First-principles data

LDA predicts that orthorhombic GeS [Pnma] has a volume of the unit cell (Z = 4) of 152.9 Å³ and a volume per atom of 19.11 Å³.

GGA-PBEsol gives In₄Bi [P-3m1] (remark: doubtful: differences from other cells or methods may come from unequal k-meshes, smearings or other settings) a volume of the unit cell (5 atoms) of 134.7 Å³.

r²SCAN gives Ta₃Nb₄Ir₆ [R-3m] a volume of the unit cell (hexagonal axes) of 642.6 Å³, a number of atoms in the cell of 39 and a volume per atom of 16.48 Å³.

r²SCAN predicts that CaU2O7 [R-3m] has a volume of the unit cell (hexagonal axes) of 382.8 Å³ and a number of formula units Z of 3.

PET-MAD-S 1.6 (machine-learned potential) predicts that MgCdSi₂As₄ [Fmm2] has a volume of the unit cell of 760.3 Å³ and a number of formula units Z of 4.

PET-OMat-S (machine-learned potential) gives Sc₂Ni₂Sn [P4/mbm] a volume of the unit cell of 170.8 Å³ and a number of atoms in the cell of 10.

r²SCAN predicts that KAuSeS [I4/m] has a volume of the unit cell of 844.1 Å³ and a number of atoms in the cell of 32.

r²SCAN predicts that Sr₅BiPO₂ [Cm] has a volume of the unit cell (Z = 2) of 502.7 Å³.